First-principles data

NbSTe (space group F-43m); r²SCAN; volume of the unit cell 1204 Å³; number of atoms in the cell 48; volume per atom 25.09 Å³
N6P3Ti (space group No. 18); r²SCAN+rVV10; volume of the conventional unit cell (Z = 2) 217.2 Å³; volume per atom 10.86 Å³
Ba3Cs2O14P4 (space group No. 19); PBE; unit cell volume (92 atoms) 1698 Å³
CaSe3Sn2 (space group No. 12); r²SCAN+rVV10; conventional cell volume 321.3 Å³; number of formula units Z 2
C40 NbSi2 (space group P6422); r²SCAN+rVV10; unit cell volume 130.4 Å³; number of formula units Z 3
BaMgPd (space group Pnma); PBE; unit-cell volume 335.4 Å³; number of formula units Z 4
Hf7O32Sn8Ti (space group No. 69); r²SCANh; volume of the conventional unit cell 2327 Å³; number of formula units Z 4
L12 Cu3Al (space group Pm-3m); r²SCAN; unit cell volume 48.28 Å³; number of formula units Z 1
Ag4NiPdSn2 (space group No. 6); PBEsol; volume of the unit cell (Z = 1) 133.0 Å³; volume per atom 16.62 Å³
Mn6Si2B (space group P-62m); r²SCAN; volume of the conventional unit cell 107.5 Å³; number of formula units Z 1; volume per atom 11.95 Å³
FeGa3Sc (space group No. 221); r²SCAN; unit cell volume 234.1 Å³; number of formula units Z 3
body-centered tetragonal elemental gallium; PBEsol; cell volume V (2 atoms) 35.46 Å³; volume per atom 17.73 Å³
Al4Mo3Ti3 (space group No. 38); PET-MAD-S 1.6 (machine-learned potential); cell volume V 316.8 Å³; number of atoms in the cell 20; volume per atom 15.84 Å³
Au2Hg (space group No. 71); r²SCAN+rVV10; unit cell volume 110.3 Å³; number of atoms in the cell 6
Cs3Cr2F12 (space group Cm); r²SCAN+U; unit cell volume 708.2 Å³; number of atoms in the cell 34
Hf6ZrC4N3 (space group R3m); r²SCAN; volume of the conventional unit cell (hexagonal axes) 512.3 Å³; number of atoms in the cell 42
Ca2MgS3 (space group No. 164); r²SCAN; unit cell volume (6 atoms) 127.3 Å³
La9Pd4Pt2 (space group No. 1); SevenNet-l3i5 (machine-learned potential); unit cell volume (Z = 1) 424.5 Å³
Mg2PdSn (space group Pmmn); r²SCAN; volume of the unit cell 149.3 Å³; number of atoms in the cell 8; volume per atom 18.66 Å³
Al5BN6 (space group No. 156); PET-OMAD-S (machine-learned potential); unit cell volume (12 atoms) 117.0 Å³
HfInZnZr (space group No. 139); HSE06; volume of the conventional unit cell (Z = 4) 319.9 Å³; volume per atom 19.99 Å³
CTaV (space group No. 156); MACE-MPA-0 (machine-learned potential); unit cell volume 37.78 Å³; number of atoms in the cell 3; volume per atom 12.59 Å³
SrPd4Si4 (space group I4/m); r²SCAN; volume of the unit cell 320.6 Å³; number of formula units Z 2
NbRu5Ti4 (space group No. 123); r²SCAN; volume of the conventional unit cell 146.6 Å³; number of atoms in the cell 10; volume per atom 14.66 Å³
Pt3Se6SnTe6Zr2 (space group No. 8); r²SCAN+D3(BJ); unit cell volume (Z = 2) 917.5 Å³
Pd2TaV (space group No. 99); optPBE-vdW; unit cell volume 62.79 Å³; number of formula units Z 1; volume per atom 15.70 Å³
Ca2H3InO4 (space group No. 156); r²SCAN; unit cell volume 139.6 Å³; number of formula units Z 1; volume per atom 13.96 Å³
LaNaO3Pd (space group No. 2); r²SCAN; cell volume (12 atoms) 174.5 Å³
CdHg3S4 (space group P-43m); BLYP; conventional cell volume 228.6 Å³; number of formula units Z 1
cubic lead zirconium oxide (space group No. 221); CHGNet 0.3.0 (machine-learned potential); volume of the conventional unit cell 74.67 Å³; number of atoms in the cell 5
CuGeInS4 (space group No. 82); r²SCAN+rVV10; unit cell volume (14 atoms) 296.4 Å³
TiCoNiSi6 (space group I4mm); PET-OMat-S (machine-learned potential); unit cell volume 256.4 Å³; number of formula units Z 2; volume per atom 14.25 Å³